Simulation summary

Bi2HgNpO8 (space group Cmmm) by r2SCAN meta-GGA → energy above the convex hull 114 meV per atom, cohesive energy (E_coh) 4.22 eV atom⁻¹, total density of states (TDOS) at E_F 0.14 per eV per atom, γ_band 4.1 mJ/(mol K²), ρ_calc 8.91 g/cm3, spin-orbit-corrected formation energy per atom -1.492 eV atom⁻¹
NiRh3Ir3 (space group P63/m) by r2SCAN meta-GGA → energy above the convex hull 78 meV per atom, cohesive energy (E_coh) 6.00 eV atom⁻¹, total density of states (TDOS) at E_F 1.28 per eV per atom, γ_band 21.07 mJ/(mol K²), ρ_calc 16.49 g/cm3, spin-orbit-corrected formation energy per atom 0.043 eV atom⁻¹